Simulation summary

Compound & Symmetry & Case & Functional & Result \\
\hline
GeSe2 & Fdd2 & Sc on Ge's site & the study of a defect (r2SCAN+rVV10, along one configuration coordinate) & FWHM of the defect emission band at 300 K 0.34 eV; HR factor of the defect 16.1 \\
Cd2SnSiAs4 & I-4 & Ag-on-Cd substitution & the study of a defect (r2SCAN+rVV10, along one configuration coordinate) & FWHM of the defect emission band at 300 K 0.14 eV \\